- ordered Ta0.5Nb0.5W (space group Fm-3m, no. 225): r²SCAN+SOC conventional cell volume 268.9 Å³, number of atoms in the cell 16, volume per atom 16.80 Å³
- BiMnO3 (bismuth manganese oxide) (space group P4mm, no. 99): PBEsol conventional cell volume (Z = 1) 59.69 Å³
- HgIn2S4 (space group Fd-3m): PBE conventional cell volume (56 atoms) 1349 Å³
- PtAgCuAl (space group Pmmm): LDA conventional cell volume 55.45 Å³, number of atoms in the cell 4
- Nb3S2 (niobium sulfide) (space group I4/mmm, no. 139): rev-vdW-DF2 conventional cell volume (10 atoms) 171.2 Å³
- TlSn2Te3 (thallium tin telluride) (space group Immm, no. 71): r²SCAN+rVV10 conventional cell volume (Z = 2) 382.1 Å³, volume per atom 31.84 Å³
- GeS (space group Cmcm): r²SCAN+rVV10 conventional cell volume (Z = 4) 160.4 Å³
- VMnFeAl intermetallic (space group F-43m, no. 216): MACE-MPA-0 (machine-learned potential) conventional cell volume (16 atoms) 190.5 Å³
- AgSe (silver selenide) (space group C2/c, no. 15): PBEsol (remark: doubtful: it relaxed to a cell whose proportions differ from the given one's by over 8%) conventional cell volume 162.9 Å³, number of atoms in the cell 8
- GaSF (space group Amm2, no. 38): r²SCAN+D3(BJ) (remark: doubtful: it relaxed to a cell whose proportions differ from the given one's by over 8%) conventional cell volume 110.9 Å³, number of atoms in the cell 6
- IrVO5 (space group C2/c): r2SCAN conventional cell volume (Z = 4) 366.5 Å³
- Ag2Sc2SSe3 (space group C2, no. 5): SG4 conventional cell volume (16 atoms) 401.0 Å³
- CrB-type ZrPt: HSE06+D3 conventional cell volume 145.0 Å³, number of formula units Z 4, volume per atom 18.13 Å³
- SrNbWTe5 (strontium niobium tungsten telluride) (space group P1, no. 1): r2SCAN conventional cell volume 2467 Å³, number of formula units Z 10, volume per atom 30.84 Å³
- Ag (space group I4/mmm, no. 139): SevenNet-l3i5 (machine-learned potential) conventional cell volume 36.46 Å³, number of atoms in the cell 2
- K2ZnSiTe4 (space group I-42m, no. 121): r2SCAN conventional cell volume 514.6 Å³, number of formula units Z 2
- C6H12Se2 (space group P-1, no. 2): HSE06+D3 conventional cell volume (40 atoms) 431.0 Å³
- Bi2I4O13 (space group P212121, no. 19): r2SCAN conventional cell volume 1208 Å³, number of atoms in the cell 76
- KFeTeO6 (space group Imma, no. 74): r²SCAN+rVV10 conventional cell volume 467.6 Å³, number of atoms in the cell 36
- SnGe (tin germanide) (space group F-43m, no. 216): GFN1-xTB (tight binding) conventional cell volume 226.2 Å³, number of formula units Z 4, volume per atom 28.27 Å³
- Ti2ReSi (titanium rhenium silicide) (space group Fm-3m, no. 225): r2SCAN conventional cell volume (Z = 4) 233.1 Å³, volume per atom 14.57 Å³
- La3Rh2In3 intermetallic (space group P-62m, no. 189): PET-OMat-S (machine-learned potential) conventional cell volume (Z = 1) 208.3 Å³
- Sc5Rh6Ga intermetallic (space group Immm, no. 71): r2SCAN conventional cell volume 382.7 Å³, number of formula units Z 2, volume per atom 15.94 Å³
- ordered MgBr1.5I0.5 (space group P-6m2, no. 187): PBE conventional cell volume 204.3 Å³, number of atoms in the cell 6